Tl₂Ag₂NpS₄ (space group No. 12)
functional: DFT (r2SCAN)
net magnetic moment: 0.3 μB/atom

CoMnTe₆ (space group No. 148)
functional: DFT (r2SCAN)
net magnetic moment: 0.0 μB/atom

CrWF₆ (space group No. 148)
functional: r²SCAN+U
net magnetic moment: 0.0 μB/atom

NaPa₂UO₈ (space group No. 22)
functional: DFT (r2SCAN)
net magnetic moment: 0.1 μB/atom

NbFe₆Al₅ (space group No. 71)
functional: DFT (r2SCAN)
net magnetic moment: 0.0 μB/atom

SrSc₃(BO₃)₄ (space group No. 155)
functional: DFT (r2SCAN)
net magnetic moment: 0.1 μB/atom

EuZnGeS₄ (space group No. 70)
functional: hybrid DFT (HSE06)
net magnetic moment: 0.5 μB/atom

Hf3Ni3Sb4 (space group I-43d)
functional: HSE06+D3
net magnetic moment: 0.0 μB/atom

Sc3TiO6 (space group R-3)
functional: DFT (r2SCAN)
remark: the magnetic order is undecided
net magnetic moment: 0.1 μB/atom

La3Mg4Sb5O21 (space group C2)
functional: r²SCAN+U
net magnetic moment: 0.0 μB/atom

EuAu₄Si₂ (space group No. 65)
functional: DFT (r2SCAN)
net magnetic moment: 0.0 μB/atom

alpha-MnMoO₄ (space group No. 12)
functional: r²SCANh
net magnetic moment: 0.0 μB/atom

rhombohedral Al4C3 (space group R-3m)
functional: DFT (r2SCAN)
net magnetic moment: 0.0 μB/atom

Ba₄Nd₂Cu₆O₁₃ (space group No. 47)
functional: DFT (r2SCAN)
remark: 4f moments left out
net magnetic moment: 0.0 μB/atom

Ti₄CoIr (space group No. 156)
functional: DFT (r2SCAN)
remark: the magnetic order is undecided
net magnetic moment: 0.3 μB/atom

KScTe₂ (space group No. 140)
functional: DFT (r2SCAN)
net magnetic moment: 0.0 μB/atom

rutile VO2 (space group P42/mnm), +2% uniaxial strain along [110]
functional: BEEF-vdW
net magnetic moment: 0.3 μB/atom

Sr₂Rh₂Zn (space group No. 71)
functional: DFT (r2SCAN)
net magnetic moment: 0.0 μB/atom

ordered AgIn₀.₅Al₀.₅Te₂ (space group No. 82)
functional: r²SCAN+rVV10
net magnetic moment: 0.0 μB/atom

CaRuFeGe₂ (space group No. 119)
functional: DFT-PBEsol
net magnetic moment: 0.4 μB/atom

MnFe₃Co₃Pt (space group No. 25), +0.8% biaxial strain in the (010) plane
functional: DFT-PBEsol
net magnetic moment: 1.9 μB/atom

ordered Hf₀.₅Ti₁.₅Ni (space group No. 63)
functional: DFT (r2SCAN)
net magnetic moment: 0.1 μB/atom

Li4MnPdO6 (space group C2)
functional: r²SCAN+U
net magnetic moment: 0.2 μB/atom

GaSi₅ (space group No. 64)
functional: DFT (r2SCAN)
net magnetic moment: 0.0 μB/atom

Mg₃Ag₅ (space group No. 65)
functional: DFT (LDA)
net magnetic moment: 0.0 μB/atom

CaPt₄Sn₁₂ (space group No. 204)
functional: DFT (r2SCAN)
net magnetic moment: 0.0 μB/atom

YBi₇Ti₆O₂₄ (space group No. 1)
functional: DFT (r2SCAN)
net magnetic moment: 0.0 μB/atom

LuPt₂Cu (space group No. 123)
functional: DFT (r2SCAN)
net magnetic moment: 0.0 μB/atom

VMn₂Pd₃ (space group No. 38)
functional: DFT (r2SCAN)
remark: the magnetic order is undecided
net magnetic moment: 0.0 μB/atom

Y₃Co₂Ni₇ (space group No. 166)
functional: DFT (r2SCAN)
net magnetic moment: 0.4 μB/atom

ErFeO₃ orthoferrite
functional: r²SCANh
remark: in its own antiferromagnetic order; 4f moments left out
net magnetic moment: 0.0 μB/atom

Cd₂ZnTe₂Se (space group No. 36)
functional: DFT (r2SCAN)
net magnetic moment: 0.0 μB/atom